compound	symmetry	method	result
monoclinic C5H4MgN2O5	P21, no. 4	r2SCAN and r2SCAN+rVV10	clamped-ion dielectric permittivity ε(∞) 2.71; lattice contribution to the static dielectric constant 1.58; index of refraction 1.64; optical birefringence 0.260; below-gap reflectance 0.059; α_e 14.3 Å³ per formula unit
tetragonal V2MoAl	P4/mmm, no. 123	r2SCAN meta-GGA	Néel temperature T_N 646 K; magnetic ordering temperature in the mean-field approximation 798 K; θ_CW 400 K; spin-wave bandwidth 515 meV; highest magnon speed 74 km/s